| formula | symmetry | theory | transparency bandwidth above the lowest plasmon energy [eV] | spectral width of the hyperbolic region [eV] | metric chroma (C*) | CIELAB L* | CIELAB a* | b* |
|---|---|---|---|---|---|---|---|---|
| tetragonal AgAlCuSe₄Zn | I4̄ | r²SCAN+rVV10 | 0.00 | 0.29 | 8 | 45 | -3 | -8 |